DFT results

Task: estimate the HSE06 hybrid DFT result for tetragonal Zr3Ga2 in P4/mbm, No. 127.
Answer: unit cell volume 198.9 Å³, number of atoms in the cell 10 and volume per atom 19.89 Å³

Q: What does HISS give for Zn5S2Se3 in R-3m?
A: The unit cell volume (hexagonal axes) is 530.8 Å³, the number of formula units Z is 3 and the volume per atom is 17.69 Å³.

Task: estimate the r2SCAN meta-GGA result for orthorhombic RbZr2F9 in Pnma, No. 62.
Answer: unit cell volume 594.7 Å³, number of atoms in the cell 48 and volume per atom 12.39 Å³

Q: What does r2SCAN meta-GGA give for rhombohedral Li4NdHo3Se8 in R-3m, No. 166?
A: The unit cell volume (hexagonal axes, Z = 3) is 1123 Å³.

Q: What does DFT (PBEsol) give for orthorhombic TiTaPt2Al4 in Pmm2, No. 25?
A: The unit cell volume is 122.8 Å³ and the number of formula units Z is 1.

Q: What does rigid-ion Morse (force field) give for monoclinic MgSiO3 in C2/m, No. 12?
A: The unit cell volume (20 atoms) is 203.0 Å³.

Task: estimate the PW91 result for GeO2 in P63/mmc.
Answer: unit cell volume (12 atoms) 263.5 Å³

Q: What does r2SCAN+rVV10 give for rhombohedral Rb3Pm3ZrS8 in R-3m, No. 166?
A: The unit cell volume (hexagonal axes) is 1320 Å³, the number of formula units Z is 3 and the volume per atom is 29.34 Å³.

Q: What does rVV10 give for orthorhombic Hf4Pt4BiSb3 in Fmm2, No. 42?
A: The unit cell volume (48 atoms) is 1159 Å³.

Task: estimate the r2SCAN+U result for NaCoAsCl6 in P312.
Answer: unit cell volume (Z = 1) 215.8 Å³ and volume per atom 23.98 Å³

Q: What does r2SCAN meta-GGA give for orthorhombic SmNiGe in Pnma, No. 62?
A: The unit cell volume (Z = 4) is 221.3 Å³.

Task: estimate the r2SCAN+U result for monoclinic KNaV4O9·2H2O in C2/c, No. 15.
Answer: unit cell volume (84 atoms) 1070 Å³

Task: estimate the DFT (PBEsol) result for Pr2Mn3CoGe4 in P-4m2.
Answer: unit cell volume (10 atoms) 169.0 Å³ and volume per atom 16.90 Å³

Task: estimate the DFT (PBE) result for cubic Yb3SbN in Pm-3m, No. 221.
Answer: unit cell volume (5 atoms) 110.2 Å³

Q: What does r2SCAN+rVV10 give for rhombohedral Ag2PbCdCl6 in R-3, No. 148?
A: The unit cell volume (hexagonal axes, 30 atoms) is 783.3 Å³.

Q: What does DFT (PBEsol) give for tetragonal ZrAu in P4/mmm, No. 123?
A: The unit cell volume (2 atoms) is 37.91 Å³ and the volume per atom is 18.96 Å³.